Simulation summary

| crystal | space group | functional | result |
|---|---|---|---|
| BaSeWO6 | P3 | r²SCAN | elastic constant C13 36.45 GPa; elastic constant C33 46.75 GPa; elastic constant C44 27.46 GPa; Poisson's ratio (Hill average) 0.342; longitudinal speed of sound in a polycrystal 3.554 km/s; transverse speed of sound in a polycrystal 1.742 km/s |
| Mg₂HgZnSe₄ | R3m | PBEsol | elastic constant C13 36.26 GPa; elastic constant C33 88.27 GPa; elastic constant C44 13.80 GPa; Poisson's ratio (Hill average) 0.356; longitudinal speed of sound in a polycrystal 3.817 km/s; transverse speed of sound in a polycrystal 1.805 km/s |
| Cs₂YScSe₄ | P3̄m1 | PBEsol | elastic constant C13 24.18 GPa; elastic constant C33 81.88 GPa; elastic constant C44 25.03 GPa; Poisson's ratio (Hill average) 0.254; longitudinal speed of sound in a polycrystal 3.781 km/s; transverse speed of sound in a polycrystal 2.171 km/s |
| Ca₂PbI₆ | P3̄1m | r2SCAN+D3(BJ) | elastic constant C13 7.05 GPa; elastic constant C33 17.04 GPa; elastic constant C44 5.33 GPa; Poisson's ratio (Hill average) 0.267 |